Calculated properties

According to r2SCAN+rVV10, monoclinic Na2LiGaI4 (sodium lithium gallium iodide) (space group #10) has an energy above hull of 58 meV/atom, a cohesive energy of 2.71 eV/atom, a density of 4.08 g/cm³ and a formation energy with spin-orbit coupling of -1.109 eV/atom.